DFT results

r2SCAN+U+rVV10 gives Cr2XeF10 (P-1, no. 2) a B/G ratio of 1.87, a longitudinal speed of sound of 3.25 km/s, a shear-wave speed c_s of 1.81 km/s, a mean acoustic wave velocity of 2.02 km/s, a Debye temperature (Θ_D) of 246 K and a lower limit of lattice thermal conductivity of 0.64 W/(m·K).

r2SCAN+rVV10 gives KLiPuBr5 (C2/c, no. 15) a conduction-band effective mass of 21.00 m_0.

r2SCAN meta-GGA gives ZrPtSi2 (Cmcm, no. 63) a bandgap calculated with spin–orbit coupling (SOC) of 0.00 eV.

r2SCAN meta-GGA predicts that Li3TaO4 (lithium orthotantalate) (C2/m, no. 12) (absolute temperature 300 K) has a κ_lat (a axis) of 2.9 W/(m·K), a b-axis lattice thermal conductivity of 11 W/(m·K) and a lattice thermal conductivity along the c axis of 4.0 W/(m·K).

HSE06 hybrid DFT gives interstitial Li in Sr(NO3)2 (Pa-3) (remark: further charges may be stable) a (+1/0) donor level above the valence band of 4.38 eV and a (+1/0) donor level below the conduction band of 1.50 eV.

r2SCAN meta-GGA gives N_Si at the rough SiO2/Si(001) interface (1.69 x 10^14 cm^-2) (remark: another sort of site lies lower; energies inside the oxide are probably several eV too high; a lone dopant may differ; an idealized interface; this method failed its lab check) a ΔE_site (O-substitutional, at interface, main interface site = 0) of 0.02 eV, an energy at the Si site in bulk SiO2 relative to the main interface site of 13.78 eV and an energy at the O site in bulk SiO2 relative to the main interface site of 0.97 eV.

HSE06 + spin-orbit coupling predicts that the interface of GaAsSb (Sb fraction 0.25) with In0.25Al0.25Ga0.5As0.9375Sb0.0625, (001) orientation, at the in-plane lattice constant of GaAs has a conduction band step from GaAs0.75Sb0.25 to In0.25Al0.25Ga0.5As0.9375Sb0.0625 of -0.0248 eV, a valence band step from In0.25Al0.25Ga0.5As0.9375Sb0.0625 to GaAs0.75Sb0.25 of 0.304 eV, a calculated band gap of GaAs0.75Sb0.25 of 0.941 eV and a calculated band gap of In0.25Al0.25Ga0.5As0.9375Sb0.0625 of 1.22 eV.

r2SCAN+rVV10 with HSE06 band edges predicts that I-42d CuAlS2(110) on F-43m CuCl(110) (remark: this method missed its lab check) has a valence band step from CuCl to CuAlS2 of -0.18 eV and a conduction band step from CuCl to CuAlS2 of 0.59 eV.

r2SCAN+rVV10 predicts that CsMgSbS3 (P21/m, no. 11) has a centre of gravity of the occupied S 3p states with respect to the top of the valence band of -1.90 eV.

r2SCAN+rVV10 with HSE06 band edges gives a film of orthorhombic W2C(010) on cubic GaP(110) (remark: this method failed a lab check: a barrier's change between two metals on one substrate) a Schottky barrier height for electrons of 1.33 eV and a Schottky barrier height for holes of 0.88 eV.

DFT (PBEsol) predicts that MgRh2Si (P4/mmm, no. 123) has an elastic Debye temperature θ_D of 418.6 K.

r2SCAN meta-GGA gives Fe13Si2 (P-1, no. 2) an on-site magnetic moment m_Si of -0.13 Bohr magnetons.

PBE0 gives Mg vacancy in MgO (Fm-3m) a (+2/+1) double donor level above the valence band of 0.40 eV, a (+1/0) donor level above the valence band of 0.70 eV, a (0/-1) acceptor level above the valence band of 1.13 eV and a (-1/-2) double acceptor level above the valence band of 1.43 eV.

r2SCAN meta-GGA gives CePtSi2 (Cmcm, no. 63) a Ce 5d orbital occupancy per atom of 2.3, a barycentre of the filled part of the Ce 5d band referenced to the Fermi energy of -2.75 eV, a Ce 4f orbital occupancy per atom of 1.1, a barycentre of the filled part of the Ce 4f band referenced to the Fermi energy of -0.39 eV, a Pt 5d orbital occupancy per atom of 8.9 and a barycentre of the filled part of the Pt 5d band referenced to the Fermi energy of -4.71 eV.

r2SCAN meta-GGA predicts that NaLiRhF5 (C2/c) has a magnitude of the Li quadrupole coupling constant of 0.059 MHz, a Li NQR frequency ν_NQR (highest line) of 0.032 MHz, a V_zz(Rh) of 5.91 ×10²¹ V/m² and an asymmetry parameter η of the Rh EFG tensor of 0.45.

a dielectric-dependent hybrid + spin-orbit coupling gives the interface of Ba0.5Sr0.5ZrO3 with PbZrO3, (001) orientation, at the in-plane lattice constant of Ba0.5Sr0.5ZrO3 a valence band step from PbZrO3 to Ba0.5Sr0.5ZrO3 of -1.051 eV, a calculated band gap of Ba0.5Sr0.5ZrO3 of 5.496 eV and a calculated band gap of PbZrO3 of 3.313 eV.

r2SCAN meta-GGA predicts that a PtSb/3C-SiC(001) Schottky junction has an interface energy E_int of 0.74 J m-2.

r2SCAN+rVV10 gives C6H10CuN2O6S (P-1, no. 2) an electron effective mass along a direction 12° from [100] of 9.3 m_0 and an electron effective mass at 12° from the b axis of 38 m_0.

r2SCAN meta-GGA predicts that Ga4AsP3 (P-43m) has a valence band edge slope dE_v/dT at 300 K with fixed lattice parameters of 0.13 meV/K, a zero-point shift ΔE_VBM without lattice expansion of 28 meV and a fixed-lattice ΔE_VBM(300 K) of 53 meV.

SCAN gives Ca4MgTeS4 (Immm, no. 71) (remark: doubtful: it includes the strain energy of another functional's geometry) a formation energy per atom of -2.10 eV/atom.

r2SCAN meta-GGA predicts that Cu5Au (Cmmm, no. 65) has a real relative permittivity (n² − k²) at 633 nm of -10 and an absorptive part ε_2 of the complex permittivity for 633 nm light of 9.1.

r2SCAN meta-GGA gives Sm2O2(CO3) (Cmcm) an electron DOS effective mass of 1.8 m_0, a N_c at 300 K of 5.9e+19 cm^-3, an energy separation between the two lowest conduction bands of 0.00 eV, a hole eff. mass of 1.8 m_0, a m_h* (DOS) of 3.0 m_0 and a valence-band effective DOS at 300 K of 1.3e+20 cm^-3.

r2SCAN meta-GGA predicts that HfZr3N4 (R-3m, no. 166) has a shortest Hf–N distance of 2.25 Å and a shortest Zr–N distance of 2.28 Å.

r2SCAN meta-GGA predicts that LuGe3O6H3 (R3m, no. 160) has a harmonic mean of the directional hole effective masses of 3.244 m_0.

r2SCAN shifted to the HSE06 gap predicts that VOF3 (P41) has an ordinary-ray index of refraction at a wavelength of 589 nm of 1.82 and a refractive index for 589 nm light polarised parallel to the c-axis of 1.81.

HSE06 hybrid DFT predicts that HfPd2 (I4/mmm) has a lowest optical phonon frequency at Γ (imaginary shown as negative) of 132.4 1/cm.

HSEsol predicts that PuCo2Si2 (Fmmm, no. 69) has a DOS within ~0.4 eV of E_F of 0.272 states/eV per atom and a maximum site-projected spin moment of 4.698 Bohr magnetons.

DFT-LDA predicts that a sheet of GeBi2S2Te2 (R3m) (1 layer) (remark: doubtful) has a conduction band minimum below the vacuum level of 4.20 eV.

HSE06 + spin-orbit coupling gives TaNiB2 (Pnma, no. 62) an undoped Seebeck coefficient at 300 K of 3 μV/K, an undoped Seebeck coefficient at 600 K of 8 μV/K and an undoped Seebeck coefficient at 900 K of 11 μV/K.

r2SCAN meta-GGA gives Rh3SbTe (Pmc21) a Te 5s orbital occupancy per atom of 1.7, a barycentre of the filled part of the Te 5s band referenced to the Fermi energy of -12.61 eV, a Te 5p orbital occupancy per atom of 3.9 and a barycentre of the filled part of the Te 5p band referenced to the Fermi energy of -4.58 eV.

r2SCAN meta-GGA predicts that CaLaAlO4 (I4mm, no. 107) has a m_h (∥ ab) of 1.0 m_0.

r2SCAN+rVV10 with HSE06 band edges predicts that CuPd(110) on PbWO4(101) (scheelite structure) has a Schottky barrier height for electrons of 2.29 eV.